Simulation summary

Task: estimate the r2SCAN+D3(BJ) result for C₆H₁₄S₅ [No. 5] (pressure: 3 GPa).
Answer: hole conductivity effective mass (directional harmonic mean) 1.427 m0

Task: estimate the HSE06 hybrid DFT result for the S 2p3/2 core level of Ag2MgSnS4 [I-4].
Answer: BE relative to the VBM 160.50 eV

Q: What does r2SCAN meta-GGA give for Ga₂Zn₃Cu₄ [No. 166]?
A: The R at λ = 450 nm is 59 %, the R at λ = 550 nm is 57 %, the R at λ = 633 nm is 66 % and the R at λ = 650 nm is 66 %.

Task: estimate the HSE06 + spin-orbit coupling result for holes in the valence band of Ga₄MgO₇ [No. 15].
Answer: (PF/τ)_max (300 K) 5.4 ×10¹⁰ W/(m K² s), (PF/τ)_max (600 K) 8.0 ×10¹⁰ W/(m K² s) and (PF/τ)_max (900 K) 9.6 ×10¹⁰ W/(m K² s)

Task: estimate the r2SCAN meta-GGA result for Sn₇Au₄Sr₃ [No. 12] (remark: metallic, and in good metals electrons carry most of the heat).
Answer: ratio of bulk to shear moduli (K/G) 2.78, longitudinal sound velocity vL 3.21 km/s, transverse elastic wave velocity vt 1.58 km/s, average sound speed v_avg 1.78 km/s, Debye temperature (ΘD) 179 K and minimal lattice thermal conductivity (k_min) 0.41 W/(m K)

Q: What does r2SCAN+rVV10 give for the GaVFe₂ (110) surface [No. 225]?
A: The specific surface energy is 2.49 J m-2.

Q: What does r2SCAN meta-GGA give for the La₁₀S₁₉ (100) surface [No. 86] (terminated by S over La₂S₂)?
A: The specific surface energy is 0.80 J m-2.

Q: What does r2SCAN meta-GGA give for Rh₃Ca₅ [No. 193]?
A: The ε1 at 633 nm is -2.7 and the imaginary part of the relative permittivity at 633 nm is 13.

Q: What does r2SCAN meta-GGA give for Pt₂Y₆S [No. 14]?
A: The worst-axis resistivity scaling figure of merit ρ0 × λ is 39.3 ×10⁻¹⁶ Ω m² and the charge-current spin polarization Pj is -14 %.

Q: What does r2SCAN+rVV10 give for Zn₂AsBr [No. 122]?
A: The convex hull distance ΔE_hull is 17 meV per atom, the cohesive energy is 2.46 eV atom⁻¹ and the density is 4.85 g cm⁻³.

Q: What does HSE06 hybrid DFT give for a pair made of a missing O atom and H at an interstitial site in ferroelectric orthorhombic HfO₂ (remark: the atom fills the vacancy)?
A: The (+/3+) level relative to the valence band maximum is 2.39 eV, the (+/3+) level's depth below the conduction band minimum is 3.70 eV, the (-/+) level relative to the valence band maximum is 5.04 eV and the (-/+) level's depth below the conduction band minimum is 1.04 eV.

Task: estimate the vdW-DF2 result for COTe [No. 160].
Answer: elastic tensor component C33 34.99 GPa, elastic tensor component C44 2.56 GPa and polycrystalline Poisson's ratio ν (Hill average) 0.281

Q: What does r2SCAN meta-GGA give for BeLuLa₃S₇ [No. 173] (300 K)?
A: The median phonon mean free path for heat conduction is 52 nm, the median velocity of the phonons responsible for heat conduction is 2.3 km/s and the median relaxation time of heat-carrying phonons is 16 ps.

Experimentally, NaTaO3 (Pnma) has a band gap of 4.1 eV (orthorhombic, direct) and a band gap of 4.0 eV (perovskite, approximate).
Task: estimate the HSE06 hybrid DFT result for orthorhombic NaTaO3 [Pnma].
Answer: theoretical direct band gap 4.21 eV, theoretical band gap with SOC 4.11 eV and theoretical SOC-corrected minimum direct gap 4.11 eV

Q: What does r2SCAN+rVV10 give for P63/mmc Hf(10-10) on I4/mmm Ba2ZrS4(001)?
A: The closest atomic contact across the interface is 2.43 angstrom and the interface dipole is 1.42 eV.

Task: estimate the MS-PBEl result for K₂AsOF₅ [No. 107].
Answer: volume per atom 17.3 Å3/atom

Q: What does DD-RSH-CAM give for antisite N on the S sublattice in Zn₄P₆N₁₂S [No. 217]?
A: The (-/0) level relative to the valence band maximum is 2.29 eV and the (-/0) level's depth below the conduction band minimum is 4.56 eV.

Q: What does r2SCAN meta-GGA give for Fe₂Mg [No. 194]?
A: The unscreened Drude ħω_p is 4.83 eV, the minimum unscreened plasma energy over polarizations is 4.76 eV, the position of the lowest plasmon resonance is 12.81 eV, the −ε1/ε2 at 633 nm is 0.31, the solar absorptance at zero transmittance is 35 % and the T_vis of a 10 nm film is 28 %.

Q: What does HSE06 hybrid DFT give for the Zr₂HfCa₃N₆ (100) surface [No. 12] (7.0 Å slab)?
A: The specific surface energy is 1.02 J m-2.

Q: What does r2SCAN+rVV10 give for Cs3MgSn2Cl9 [P-3m1]?
A: The formation energy from the elements is -1.91 eV atom⁻¹.

Task: estimate the DFT (PBEsol) result for a neutral Mo vacancy (next to 12 Fe and 4 Mo) in Mo3RuFe8 [P3m1] (36-atom cell).
Answer: electronic DOS in a window of about ±0.4 eV centered on the Fermi energy 1.225 states/eV per atom, spin polarization around the Fermi energy 8.31 %, total magnetization of the cell 21.93 μB and largest atomic spin magnetic moment 1.245 μB

Task: estimate the r2SCAN+rVV10 with HSE06 band edges result for an I-on-Te substitution in In₂Te₃ [No. 109] (4a site at (0, 0, 0.61)).
Answer: no. of unpaired e⁻ (charge +1) 0.00, no. of unpaired e⁻ (charge 0) 1 and no. of unpaired e⁻ (charge -1) 0.00

Task: estimate the r2SCAN meta-GGA result for In₂AuSr₂ [No. 12].
Answer: distance between the nearest gold and indium atoms 2.82 angstrom, distance between the nearest strontium and gold atoms 3.35 angstrom and distance between the nearest strontium and indium atoms 3.39 angstrom

Task: estimate the r2SCAN meta-GGA result for Zn₁₅Fe [No. 187].
Answer: net spin moment 0.00 μB per atom